r²SCAN predicts that monoclinic ordered PdIn0.5Al0.5 [P2_1] has an absorption cross section per particle volume (C_abs/V) for a small sphere immersed in water, 400 to 700 nm of 17 μm²/μm³ and an absorption cross section per particle volume (C_abs/V) for a small sphere immersed in water, 700 to 1350 nm of 5.5 μm²/μm³. r²SCAN gives orthorhombic Ti2Nb3Al3 [Pmmm] an absorption cross section per particle volume (C_abs/V) for a small sphere immersed in water, 400 to 700 nm of 13 μm²/μm³ and an absorption cross section per particle volume (C_abs/V) for a small sphere immersed in water, 700 to 1350 nm of 4.0 μm²/μm³. r²SCAN predicts that orthorhombic YPt5Ge2 [Immm] has an absorption cross section per particle volume (C_abs/V) for a small sphere immersed in water, 400 to 700 nm of 16 μm²/μm³ and an absorption cross section per particle volume (C_abs/V) for a small sphere immersed in water, 700 to 1350 nm of 4.6 μm²/μm³. r²SCAN predicts that orthorhombic Ti6C4Bi [Cmcm] has an absorption cross section per particle volume (C_abs/V) for a small sphere immersed in water, 400 to 700 nm of 12 μm²/μm³ and an absorption cross section per particle volume (C_abs/V) for a small sphere immersed in water, 700 to 1350 nm of 5.9 μm²/μm³. r²SCAN predicts that MgTiPd6 [P4/mmm] has an absorption cross section per particle volume (C_abs/V) for a small sphere immersed in water, 400 to 700 nm of 11 μm²/μm³ and an absorption cross section per particle volume (C_abs/V) for a small sphere immersed in water, 700 to 1350 nm of 3.3 μm²/μm³. r2SCAN+rVV10 predicts that orthorhombic La2In3Bi3 [Pmmm] has an absorption cross section per particle volume (C_abs/V) for a small sphere immersed in water, 400 to 700 nm of 16 μm²/μm³ and an absorption cross section per particle volume (C_abs/V) for a small sphere immersed in water, 700 to 1350 nm of 3.0 μm²/μm³. r²SCAN gives trigonal Ti2Ni4Al3 [P-3m1] an absorption cross section per particle volume (C_abs/V) for a small sphere immersed in water, 400 to 700 nm of 10 μm²/μm³ and an absorption cross section per particle volume (C_abs/V) for a small sphere immersed in water, 700 to 1350 nm of 6.2 μm²/μm³. r²SCAN predicts that RuRhP [F-43m] has an absorption cross section per particle volume (C_abs/V) for a small sphere immersed in water, 400 to 700 nm of 24 μm²/μm³ and an absorption cross section per particle volume (C_abs/V) for a small sphere immersed in water, 700 to 1350 nm of 4.5 μm²/μm³. r²SCAN predicts that cubic Ti6PdGaN2 [Fm-3m] has an absorption cross section per particle volume (C_abs/V) for a small sphere immersed in water, 400 to 700 nm of 16 μm²/μm³ and an absorption cross section per particle volume (C_abs/V) for a small sphere immersed in water, 700 to 1350 nm of 4.1 μm²/μm³. r²SCAN predicts that orthorhombic La2Zn5Pb [Cmcm] has an absorption cross section per particle volume (C_abs/V) for a small sphere immersed in water, 400 to 700 nm of 14 μm²/μm³ and an absorption cross section per particle volume (C_abs/V) for a small sphere immersed in water, 700 to 1350 nm of 5.0 μm²/μm³. r²SCAN gives trigonal Ag5HgSbO6 [P-31c] an absorption cross section per particle volume (C_abs/V) for a small sphere immersed in water, 400 to 700 nm of 6.7 μm²/μm³ and an absorption cross section per particle volume (C_abs/V) for a small sphere immersed in water, 700 to 1350 nm of 1.7 μm²/μm³. r²SCAN gives orthorhombic BaCa2Ga4 [Immm] an absorption cross section per particle volume (C_abs/V) for a small sphere immersed in water, 400 to 700 nm of 19 μm²/μm³ and an absorption cross section per particle volume (C_abs/V) for a small sphere immersed in water, 700 to 1350 nm of 7.1 μm²/μm³. r²SCAN gives orthorhombic ordered IrSn0.5Si0.5 [Pmmn] an absorption cross section per particle volume (C_abs/V) for a small sphere immersed in water, 400 to 700 nm of 15 μm²/μm³ and an absorption cross section per particle volume (C_abs/V) for a small sphere immersed in water, 700 to 1350 nm of 6.7 μm²/μm³. r²SCAN predicts that hexagonal Li2As [P-62c] has an absorption cross section per particle volume (C_abs/V) for a small sphere immersed in water, 400 to 700 nm of 4.6 μm²/μm³ and an absorption cross section per particle volume (C_abs/V) for a small sphere immersed in water, 700 to 1350 nm of 5.3 μm²/μm³. r²SCAN predicts that tetragonal V4MoSn [P4/mmm] has an absorption cross section per particle volume (C_abs/V) for a small sphere immersed in water, 400 to 700 nm of 10 μm²/μm³ and an absorption cross section per particle volume (C_abs/V) for a small sphere immersed in water, 700 to 1350 nm of 3.1 μm²/μm³. r²SCAN gives tetragonal La2Pd3AgSi4 [P-4m2] an absorption cross section per particle volume (C_abs/V) for a small sphere immersed in water, 400 to 700 nm of 22 μm²/μm³ and an absorption cross section per particle volume (C_abs/V) for a small sphere immersed in water, 700 to 1350 nm of 7.3 μm²/μm³.